At the r2SCAN+rVV10 level, trigonal Hf4HgC3Bi2 (P-3m1, trigonal) shows a volume of the conventional unit cell of 185.6 Å³, a number of atoms in the cell of 10 and a volume per atom of 18.56 Å³.
According to r2SCAN, MnCo5As (P4/mmm) (remark: doubtful: it relaxed to a cell whose proportions differ from the given one's by over 8%) has a volume of the conventional unit cell of 88.85 Å³ and a number of atoms in the cell of 7.
At the BLYP level, rhombohedral AuMnO2 (R-3m, rhombohedral) shows a volume of the conventional unit cell (hexagonal axes, Z = 3) of 160.5 Å³.
At the r2SCAN level, Ti3Ta3Mn6Ge5Si (Pm) shows a volume of the conventional unit cell (Z = 1) of 270.2 Å³.